BaAl₄ in I4/mmm
functional: r2SCAN meta-GGA
unit cell volume (10 atoms): 235.9 Å³

YBi₂Cu₃O₆ in C2/m
functional: DFT (PBEsol)
unit cell volume: 391.7 Å³
number of atoms in the cell: 24

Cu₂InGaTe₄ in I4̄
functional: r2SCAN meta-GGA
unit cell volume (16 atoms): 460.5 Å³

CaMgS2 in Cmcm
functional: DFT (PBEsol)
unit cell volume: 348.6 Å³
number of formula units Z: 4

MoCo in P4/mmm
functional: PET-OMat-S (machine-learned potential)
unit cell volume: 79.89 Å³
number of atoms in the cell: 6

Ni4GeSi in Pmc21
functional: SevenNet-l3i5 (machine-learned potential)
unit cell volume: 137.2 Å³
number of formula units Z: 2

ThICl₃ in C2/m
functional: r2SCAN+rVV10
unit cell volume (20 atoms): 611.2 Å³
volume per atom: 30.56 Å³

TaTi₂Mo₉ in Immm
functional: PET-OMat-S (machine-learned potential)
unit cell volume (Z = 2): 382.8 Å³
volume per atom: 15.95 Å³

Ge₂BiSb₃Te₈ in R3m
functional: optB88-vdW
unit cell volume (hexagonal axes): 1407 Å³
number of formula units Z: 3

NaFePO5 in P-1
functional: r2SCAN+U
unit cell volume (Z = 2): 192.2 Å³
volume per atom: 12.01 Å³

Al₃N₂P in P31m
functional: DFT (PBEsol)
unit cell volume (12 atoms): 159.0 Å³

Na3Fe(NH3)(CN)5·7H2O in P-1
functional: r2SCAN+rVV10
unit cell volume (78 atoms): 749.6 Å³

Hf3Rh2CuGaAl2 in Amm2
functional: r2SCAN meta-GGA
unit cell volume: 296.6 Å³
number of formula units Z: 2
volume per atom: 16.48 Å³

Al3B3N5Sb in P3m1
functional: rev-vdW-DF2
remark: doubtful: the cells may differ in a second way, such as a distortion that only some of them made, so their differences needn't come from the stated change
unit cell volume: 126.8 Å³
number of formula units Z: 1
volume per atom: 10.57 Å³

K₄BaF₆ in C2/m
functional: HSE06 hybrid DFT
unit cell volume (22 atoms): 485.1 Å³

MgZn₂Se₃ in Pmm2
functional: r2SCAN meta-GGA
unit cell volume (Z = 2): 286.7 Å³

FeHf₂Ga₂ in P4/mbm
functional: PET-OMat-S (machine-learned potential)
unit cell volume (10 atoms): 170.3 Å³
volume per atom: 17.03 Å³

Mo₂O₃ in R3̄c
functional: HSE12s
unit cell volume (hexagonal axes, Z = 6): 303.6 Å³
volume per atom: 10.12 Å³

HfTi2Ga4 in Immm
functional: MACE-MPA-0 (machine-learned potential)
unit cell volume (14 atoms): 232.9 Å³

NbSi₃C₂Ge₂ in Cm
functional: PET-OMAD-S (machine-learned potential)
unit cell volume: 228.0 Å³
number of atoms in the cell: 16

chalcopyrite CuGaSe₂ in I4̄2d
functional: DFT (PBE)
unit cell volume (16 atoms): 360.9 Å³
volume per atom: 22.56 Å³

γ′-Pt₃Al
functional: CHGNet 0.3.0 (machine-learned potential)
unit cell volume: 60.46 Å³
number of formula units Z: 1

Zr₂IrPtSi₂ in Pmn2₁
functional: r2SCAN meta-GGA
unit cell volume (12 atoms): 194.0 Å³

GeZrO₄ in Cmmm
functional: MACE-MPA-0 (machine-learned potential)
unit cell volume (12 atoms): 138.4 Å³

N in P6₃/mmc
functional: PET-MAD-S 1.6+D3(BJ) (machine-learned potential)
unit cell volume (4 atoms): 90.31 Å³

H3SI in R3m
functional: r2SCAN+D3(BJ)
remark: doubtful: it relaxed to a cell whose proportions differ from the given one's by over 8%
unit cell volume (hexagonal axes): 265.9 Å³
number of atoms in the cell: 15
volume per atom: 17.73 Å³

Ti₄ZnSnN₂ in P6̄m2
functional: optB86b-vdW
unit cell volume (8 atoms): 109.1 Å³

IrRh₈ in I4/mmm
functional: DFT (PBEsol)
unit cell volume: 244.1 Å³
number of formula units Z: 2

wurtzite SiGe in P6₃mc
functional: PET-MAD-S 1.6 (machine-learned potential)
unit cell volume: 85.63 Å³
number of atoms in the cell: 4

VMoS₃Se in P3m1
functional: PBE+D3(BJ)
unit cell volume (6 atoms): 105.3 Å³
volume per atom: 17.56 Å³

NaAcPb₂Se₄ in I4/mmm
functional: r2SCAN+rVV10
unit cell volume (16 atoms): 469.9 Å³

RuSbP in Pmn2₁
functional: r2SCAN+rVV10
unit cell volume (Z = 2): 106.6 Å³
volume per atom: 17.76 Å³